Computed values

- gamma-GaSe [R3m]: r²SCAN+D4 electron effective mass averaged in the layer plane 0.20 mₑ
- rubidium metaphosphate (RbPO₃) [Pnma]: r2SCAN meta-GGA ρ 3.09 g/cm3, decomposition energy (negative if stable) 12 meV per atom, cohesive energy E_c 4.97 eV per atom
- MgO [Fm-3m], +2.4% biaxial strain in the (001) plane: DFT (PBEsol) min. optical phonon freq. at Γ (imag. as negative) 312.1 cm⁻¹
- Cu3Au-type HfIr₃: r2SCAN meta-GGA formation energy per atom -0.85 eV per atom